Calculated properties

WC-type VN (P-6m2), (21-31) surface by r2SCAN meta-GGA => surface energy γ 3.5 J m⁻²
silicon monotelluride (R3m), (11-20) surface by r2SCAN+D4 => surface energy γ 0.5 J m⁻²
ordered Hf0.25Ti0.75C (Pm-3m), (100) surface by r2SCAN meta-GGA => surface energy γ 1.8 J m⁻²
Sr4LiSi4N8F (P4nc), (100) surface, outermost layer SrSi, subsurface N by r2SCAN meta-GGA => surface energy γ 2.8 J m⁻²
hexagonal trisodium phosphide, (10-10) surface, outermost layer a half-occupied layer of Na, subsurface Na2P by r2SCAN meta-GGA => surface energy γ 0.4 J m⁻²
InSi23 (Pm-3n), (111) surface by r2SCAN meta-GGA => surface energy γ 1.1 J m⁻²
Ta2SiB2 (Pmmn), (001) surface by r2SCAN meta-GGA => surface energy γ 1.9 J m⁻²
V2Ba8ON8 (P-1), (011) surface by r2SCAN+rVV10 => surface energy γ 0.7 J m⁻²
ordered Hg0.5Zn0.5S (Pmn21), (010) surface, 8.0 Å thick film by r2SCAN meta-GGA => surface energy γ 0.3 J m⁻²
Co3Fe2 (I4/mmm), (110) surface by r2SCAN meta-GGA => surface energy γ 2.7 J m⁻²
neodymium aluminum oxide perovskite (R-3c), (11-20) surface by r2SCAN+rVV10 => surface energy γ 1.8 J m⁻²
Zn11La (I41/amd), (301) surface by r2SCAN meta-GGA => surface energy γ 1.2 J m⁻²
CsClF2 (Pnnm), (010) surface, 7.6 Å thick film by DFT-LDA (remark: doubtful: it includes the strain energy of another functional's geometry) => surface energy γ 0.1 J m⁻²
Rh2O3(II)-type gallium sesquioxide, (010) surface, 5.0 Å thick film by HSE06 hybrid DFT => surface energy γ 1.5 J m⁻²
CuAg4La5 (P4/mmm), (101) surface, 3.6 Å thick film by vdW-DF-cx (remark: doubtful: it includes the strain energy of another functional's geometry) => surface energy γ 1.4 J m⁻²
SnPdAuAg (P3m1), (11-20) surface, 6.2 Å thick film by r2SCAN+D3(BJ)+SOC (remark: doubtful: it includes the strain energy of another functional's geometry) => surface energy γ 1.0 J m⁻²